Q: What does DFT-LDA give for CrIr3 [P63/mmc] (remark: doubtful)?
A: The unit cell volume is 104.8 Å³ and the number of atoms in the cell is 8.

Q: What does r2SCAN meta-GGA give for Ru8GeSi7 [Pm-3m]?
A: The unit-cell volume is 200.5 Å³, the number of atoms in the cell is 16 and the volume per atom is 12.53 Å³.